Simulation summary

crystal; symmetry; functional; remark; result
LiNb3; Cmme, orthorhombic; DFT-PBEsol; -; total magnetization 0.00 μB per formula unit
VSn2S6; P-3m1, trigonal; HSEsol; another spin order may be lower; total magnetic moment per formula unit 1.00 μB
Sc3B4O; P6_3/mmc, hexagonal; DFT (r2SCAN); -; magnetic moment 0.00 μB per formula unit
MnS2; P6_3/mmc, hexagonal; HSE06+D3(BJ); another spin order may be lower; net moment per formula unit 3.00 μB
RhPdNiAl; F-43m, cubic; hybrid DFT (HSE06); "doubtful: the run may have ended in a false, metastable or unconverged electronic or spin state; other calculations of this phase find no net moment"; magnetic moment 1.23 μB/formula unit
Mn(NH3)H2; C2/m, monoclinic; r2SCAN+rVV10; -; net magnetic moment 0.00 μB/formula unit
AlVCl4I2; C2/m, monoclinic; rVV10; another spin order may be lower; net moment per formula unit 2.0 μB
Ag2SnSeS2; Cc; DFT-PBE; -; net magnetic moment per f.u. 0.00 Bohr magnetons
AcPtSb; P2_13, cubic; r2SCAN+rVV10; -; net magnetic moment 0.00 μB/formula unit
Pb2GaF7; I-42d, tetragonal; DFT-PBE; -; magnetic moment per formula unit 0.00 μB
La2Cr4SiGe3C2; I4mm; DFT-PBEsol; another spin order may be lower; magnetic moment per formula unit 1.71 μB
CLYC (Cs2LiYCl6); -; r2SCAN+rVV10; -; total magnetic moment per formula unit 0.00 μB